First-principles data

| compound | space group | theory | remark | result |
|---|---|---|---|---|
| Mo3RuCN | C2 | HSE06 | - | volume of the conventional unit cell (Z = 2) 140.6 Å³ |
| Ca2CdI2O2 | C2/m, #12 | GGA-PBEsol | - | volume of the conventional unit cell 323.2 Å³; number of atoms in the cell 14 |
| shcherbinaite (O5V2) | - | BLYP | doubtful: it relaxed to a cell whose proportions differ from the given one's by over 8% | volume of the conventional unit cell 204.7 Å³; number of formula units Z 2; volume per atom 14.62 Å³ |
| Nd2O2S | P-3m1, #164 | SevenNet-0 (machine-learned potential) | - | volume of the conventional unit cell (5 atoms) 94.10 Å³; volume per atom 18.82 Å³ |
| Al8F48InNa6Rb17 | R3m, #160 | r²SCAN | - | volume of the conventional unit cell (hexagonal axes) 3626 Å³; number of formula units Z 3 |
| InMoO4 | C2/c, #15 | r²SCAN | - | volume of the conventional unit cell 278.1 Å³; number of formula units Z 4 |
| ordered Sc0.5Al0.5N | R-3m, #166 | r²SCAN | - | volume of the conventional unit cell (hexagonal axes) 118.2 Å³; number of atoms in the cell 12; volume per atom 9.854 Å³ |
| ORb2 | P-3m1, #164 | optB86b-vdW | - | volume of the conventional unit cell (3 atoms) 87.00 Å³ |
| Hg2In3 | I4/mmm | r²SCAN | - | volume of the conventional unit cell 255.1 Å³; number of formula units Z 2 |
| 2H delafossite CuInO2 | - | r²SCAN | - | volume of the conventional unit cell 109.4 Å³; number of formula units Z 2; volume per atom 13.67 Å³ |
| Al3In2N7Sc2 | R3m, #160 | GGA-PBEsol | - | volume of the conventional unit cell (hexagonal axes) 434.2 Å³; number of formula units Z 3 |
| CoMoP2 | P63/mmc, #194 | GGA-PBEsol | - | volume of the conventional unit cell (Z = 2) 102.4 Å³ |
| OSnTi3 | Pm-3m, #221 | r2SCAN+rVV10 | - | volume of the conventional unit cell 73.60 Å³; number of formula units Z 1 |
| C3TaVW | R3, #146 | PET-OMAD-S (machine-learned potential) | - | volume of the conventional unit cell (hexagonal axes, Z = 3) 184.2 Å³ |
| Fe4SSb4Se3 | P1, #1 | PET-OMAD-S (machine-learned potential) | - | volume of the conventional unit cell 205.2 Å³; number of formula units Z 1 |
| BaBi2Ca5O6SiSr | Amm2, #38 | r²SCAN | - | volume of the conventional unit cell 1294 Å³; number of atoms in the cell 64 |